Task: estimate the r2SCAN result for Hf2CoCu (P21/m).
Answer: unit cell volume (Z = 2) 130.0 Å³

Task: estimate the r2SCAN result for MoPd5Te (P4/mmm).
Answer: volume of the unit cell (Z = 1) 120.7 Å³

Task: estimate the PBEsol result for Ca2SiS4 (Pnma).
Answer: unit cell volume 675.1 Å³ and number of formula units Z 4

Task: estimate the r2SCAN result for PdNiSn4 (P21/c).
Answer: volume of the conventional unit cell (Z = 2) 253.8 Å³

Task: estimate the r2SCAN result for Dy2Se3 (Fddd).
Answer: volume of the unit cell (Z = 16) 2310 Å³ and volume per atom 28.88 Å³

Task: estimate the PET-OMat-S (machine-learned potential) result for TaRh (P4/nmm).
Answer: unit cell volume 65.34 Å³, number of formula units Z 2 and volume per atom 16.34 Å³

Task: estimate the r²SCAN+U result for Cu3ZrO4 (C2/m).
Answer: cell volume 210.1 Å³, number of atoms in the cell 16 and volume per atom 13.13 Å³

Task: estimate the r2SCAN result for LiInTe2 (R3m).
Answer: volume of the conventional unit cell (hexagonal axes, 12 atoms) 397.4 Å³ and volume per atom 33.12 Å³

Q: What does HSE06 give for Li2ZnGa2O5 (Cm)?
A: The volume of the unit cell is 440.8 Å³ and the number of formula units Z is 4.

Q: What does r²SCAN+SOC give for HfCu3SeS3 (R3m)?
A: The conventional cell volume (hexagonal axes) is 518.7 Å³, the number of formula units Z is 3 and the volume per atom is 21.61 Å³.

Task: estimate the r²SCAN+rVV10 result for Sc5Te4Se4 (R3m).
Answer: conventional cell volume (hexagonal axes) 1045 Å³ and number of formula units Z 3

Q: What does PBEsol give for ZrW3O8 (Cm)?
A: The cell volume V (24 atoms) is 304.5 Å³.

Q: What does PBE give for Cd5Au2I10Br2 (C2)?
A: The cell volume (Z = 2) is 3070 Å³.

Q: What does r2SCAN give for Cs4Mn15S21 (C2/m)?
A: The conventional cell volume (80 atoms) is 1654 Å³.

Q: What does PBE0-1/3 give for BeCN2 (I-42d)?
A: The cell volume is 300.1 Å³ and the number of formula units Z is 8.

Task: estimate the PBEsol result for InGa4As2Sb3 (R3m).
Answer: unit cell volume (hexagonal axes) 820.5 Å³, number of formula units Z 3 and volume per atom 27.35 Å³

Q: What does r²SCAN+rVV10 give for Sr2PbTeSe2 (I4/mmm)?
A: The volume of the conventional unit cell (Z = 2) is 383.6 Å³ and the volume per atom is 31.97 Å³.

Task: estimate the r²SCANh result for Bi7Ga16AsS32 (I4).
Answer: volume of the unit cell 2750 Å³ and number of formula units Z 2

Task: estimate the PBEsol result for rutile VO2 (P42/mnm).
Answer: cell volume V (Z = 2) 57.66 Å³

Q: What does optB86b-vdW give for SnP6S (Cm)?
A: The unit cell volume (Z = 2) is 330.1 Å³.

Task: estimate the SevenNet-l3i5 (machine-learned potential) result for RbNbS3 (Amm2).
Answer: volume of the conventional unit cell 252.6 Å³, number of formula units Z 2 and volume per atom 25.26 Å³

Q: What does LDA give for Mn3Sn (P6_3/mmc)?
A: The unit cell volume (8 atoms) is 102.0 Å³.

Q: What does r2SCAN give for SrZrWO6 (P312)?
A: The unit cell volume is 132.3 Å³ and the number of atoms in the cell is 9.

Task: estimate the r2SCAN result for Zn4Se3Te (Cm).
Answer: volume of the unit cell 386.8 Å³, number of formula units Z 2 and volume per atom 24.18 Å³

Q: What does r²SCAN+rVV10 give for TaAl15Sb12As4 (R3m)?
A: The volume of the conventional unit cell (hexagonal axes, 96 atoms) is 2658 Å³.

Task: estimate the rev-vdW-DF2 result for MgGeO2 (P4mm).
Answer: cell volume V (Z = 3) 173.0 Å³

Q: What does r²SCAN+rVV10 give for Zr3CrSe8 (P-3m1)?
A: The conventional cell volume is 291.6 Å³ and the number of atoms in the cell is 12.

Task: estimate the BLYP result for Mg2Cu (Fddd).
Answer: cell volume (48 atoms) 897.1 Å³ and volume per atom 18.69 Å³

Q: What does rev-vdW-DF2 give for HfSeS (P-3m1)?
A: The unit cell volume is 280.3 Å³ and the number of formula units Z is 4.

Q: What does HSE06 give for Ru5Pt4 (I4/mmm)?
A: The unit cell volume (Z = 2) is 252.3 Å³.

Q: What does PBE give for Pb3Hg2S3Se2 (R3m)?
A: The cell volume V (hexagonal axes) is 774.6 Å³, the number of formula units Z is 3 and the volume per atom is 25.82 Å³.

Q: What does HSEsol give for MoCoRh5Ge (Pmmm)?
A: The volume of the unit cell (Z = 1) is 103.8 Å³.